Computed values

crystal & space group & system & method & remark & result \\
\hline
monoclinic TiCrLaCaO$_{6}$ & Pc, No. 7 & - & r²SCAN+U & - & maximum on-site magnetic moment 2.37 μB; J$_{s}$ 0.00 T; energy by which FM order is favored over the best competing order -11 meV per magnetic atom \\
orthorhombic NiK$_{2}$F$_{5}$ & Pnma, No. 62 & - & r²SCAN+U & - & formation enthalpy -2.56 eV per atom \\
orthorhombic ZrK$_{2}$F$_{6}$ & Cmcm, No. 63 & - & HSE06 & - & calculated energy gap 8.23 eV \\
hexagonal TiS$_{2}$ & P6$_{3}$mc, No. 186 & (0001) in-plane biaxial strain of +0.8% & HSE06+D3(BJ) & - & calculated smallest direct gap 1.098 eV; strain energy per atom 1.661 meV/atom; direction-averaged in-plane stress σ$_{ip}$ (positive for tension) 1.623 GPa \\
hexagonal VWTa$_{2}$P$_{4}$ & P$\bar{6}$m2, No. 187 & - & SevenNet-l3i5 (machine-learned potential) & - & C44 143.4 GPa; ν (Hill average) 0.297; polycrystalline longitudinal elastic wave velocity v$_{l}$ 6.087 km s⁻¹; polycrystalline transverse sound velocity 3.268 km s⁻¹; Debye temperature from elastic wave velocities 438.2 K \\
rhombohedral Pd$_{2}$Ir$_{7}$La$_{3}$ & R$\bar{3}$m, No. 166 & - & r²SCAN & - & formation enthalpy -0.63 eV per atom \\
monoclinic Al$_{2}$Ga$_{3}$PAs$_{4}$(010) & Cm, No. 8 & 4.0-Å-thick slab & r²SCAN+D3(BJ)-ATM & - & calculated smallest direct gap 2.127 eV \\
FeV(PO4)2F2 & P-1 & at 600 K & r²SCAN+U & - & 50% thermal conductivity accumulation frequency at 100 nm grain size 88 1/cm; 90% thermal conductivity accumulation frequency at 100 nm grain size 459 1/cm \\
film of a-Ba$_{0.7}$Ti$_{0.3}$O$_{1.3}$ on 4H-SiC & - & - & r²SCAN with hybrid band edges & a learned potential made the glass; this method failed a lab check: barrier for electrons & electron tunneling barrier 0.382 eV \\
BaMo2O4(PO4)2 & P21/c & electrons & r²SCAN + spin-orbit coupling & The electrons are so heavy that they may hop rather than move in bands, which the calculation assumes & thermoelectric power (TEP) at 900 K with doping of 1e+18 per cubic centimetre -843 uV/K; thermoelectric power (TEP) at 900 K with doping of 1e+19 per cubic centimetre -644 uV/K; thermoelectric power (TEP) at 900 K with doping of 1e+20 per cubic centimetre -446 uV/K; thermoelectric power (TEP) at 900 K with doping of 1e+21 per cubic centimetre -246 uV/K \\
orthorhombic Ag$_{3}$CsCl$_{4}$ & Cmmm, No. 65 & - & r²SCAN+rVV10 & - & Cs-site V$_{zz}$ 4.88 ×10²¹ V/m²; EFG asymmetry (Cs) 0.30; magnitude of the Cs quadrupole coupling constant 0.405 MHz; highest NQR transition frequency for Cs 0.086 MHz; Cl-site V$_{zz}$ 8.37 ×10²¹ V/m²; EFG asymmetry (Cl) 0.97 \\
VPt$_{2}$–SiGe(110) interface & - & - & r²SCAN & - & interface energy per unit area -0.43 J/m² \\
HfMoSi & Pnma & - & HSE06 & - & density of electronic states g(E) within roughly 0.4 eV on either side of the Fermi level 0.328 states/eV per atom \\
monoclinic Sn$_{2}$CuAs$_{3}$ & Cc, No. 9 & S-for-As substitution (SAs) (site 2 of 3), 1 of 18 replaced & MS-PBEl & - & calculated ε(lowest unoccupied) − ε(highest occupied) 0.000 eV \\
interface of β-Ga$_{2}$O$_{3}$ with β-(In$_{x}$Ga$_{1-x}$)$_{2}$O$_{3}$ (x = 0.125) grown on β-Al$_{0.5}$Ga$_{1.5}$O$_{3}$(010) & - & - & a dielectric-dependent hybrid + spin-orbit coupling & this method failed a lab check: barrier for holes & VBM of β-Ga$_{2}$O$_{3}$ relative to β-In$_{0.25}$Ga$_{1.75}$O$_{3}$ -0.00604 eV \\
tetragonal Ga$_{2}$NiFe$_{5}$ & I4/mmm, No. 139 & - & GGA-PBEsol & - & net spin moment 1.46 μB per atom \\